Simulation summary

rock salt MgSe in Fm3̄m / PET-OMAD-S (machine-learned potential) / formation energy -1.27 eV/atom; vs measured: formation enthalpy -272 kJ/mol (NaCl type (B1), 298 K)
LuScPt₂ in Fm3̄m / DFT (PBE) / formation energy -1.21 eV/atom